Computed values

bismuth thallium selenide (BiTlSe$_3$) [R3m, rhombohedral] was studied in vdW-DF2, where its lowest zone-center optical phonon frequency (negative if imaginary) equals 15.77 cm^-1. Within PET-OMat-S (machine-learned potential), the Mo-Ru-Ni-Al compound Mo$_4$Ru$_2$NiAl$_9$ [P4mm, tetragonal] is found to have a lowest zone-center optical phonon frequency (negative if imaginary) of -66.63 cm^-1.